DFT results

Pb4N2HCl [R-3m]
functional: MGGAC
calculated Eg: 0.00 eV

alpha-germanium
functional: r2SCAN+rVV10
bulk modulus: 74 GPa
measured: bulk modulus 76.8 GPa

Y₆AlTe₅ [C2/m, #12]
functional: r2SCAN+rVV10
ε″ (interband, 3 eV): 4.8
ε″ (interband, 5 eV): 7.9

CsLi₂TlCl₆ [Cm, #8]
functional: r2SCAN+rVV10
volume: 28.2 Å³ per atom

Sr₂BN₂F [Pnma, #62], Be-for-B substitution, in the growth limit that most favours this defect
functional: r2SCAN with HSE06 band edges
formation energy for EF in the middle of the band gap: 1.19 eV

PtₓMo₁₋ₓSe₂ (x = 0.85) [P-3m1, #164], chemically disordered alloy
functional: r2SCAN+rVV10
average platinum–selenium nearest-neighbour (NN) separation: 2.51 Å
average molybdenum–selenium nearest-neighbour (NN) separation: 2.59 Å

Cu2TiF8 [C2/m]
functional: r2SCAN and HSE06
static k value: 8.2

tetragonal SiS2 [I-42d], +1.6% biaxial strain in the (100) plane, other dimensions held
functional: SG4
elastic strain energy: 2.184 meV per atom
mean in-plane normal stress in the tension-positive convention: 1.083 GPa

C15 KBi₂
functional: phonons alone in PBEsol, at 300 K
300 K mean free path of conduction electrons: 5.5 nm

MnCo4Al5 [P4/mmm]
functional: DFT-r2SCAN
DOS at EF: 0.30 per eV per atom

Cu₄Mn₁₃Al₁₁Te₃₂ [P3m1, #156]
functional: r2SCAN+rVV10
E_form: -0.45 eV per atom

HfV₄B₂ [Cmmm, #65]
functional: DFT-r2SCAN
plasma frequency: 4.39 eV
Fermi-surface rms average of vF: 4.22 ×10⁵ m/s
electrical resistivity times electron MFP: 11.4 ×10⁻¹⁶ Ω m²
minimum plasma energy ħω_p: 3.66 eV
ħω_p (max): 4.75 eV
resistivity × MFP along the best axis: 10.1 ×10⁻¹⁶ Ω m²

Lu2Se3 [C2/m]
functional: r2SCAN+D4
volume: 26.9 Å³ per atom

Ge/Al₀.₅₆₂₅Ga₀.₄₃₇₅As₀.₆₈₇₅P₀.₁₂₅Sb₀.₁₈₇₅ grown on Ge(110)
functional: HSE06 + SOC
valence band lineup (Ge measured from Al₀.₅₆₂₅Ga₀.₄₃₇₅As₀.₆₈₇₅P₀.₁₂₅Sb₀.₁₈₇₅): 0.649 eV
calculated band gap of Ge: 0.716 eV
calculated band gap of Al₀.₅₆₂₅Ga₀.₄₃₇₅As₀.₆₈₇₅P₀.₁₂₅Sb₀.₁₈₇₅: 1.487 eV

CrVSe₅ [P2₁/m, #11]
functional: r2SCAN+rVV10
first-neighbor distance r(Se–Se): 2.31 Å
NN Cr–Se separation: 2.49 Å
NN V–Se separation: 2.55 Å

Y₃Au₂Zn [P4/mmm, #123]
functional: DFT-r2SCAN
DOS at EF: 0.57 per eV per atom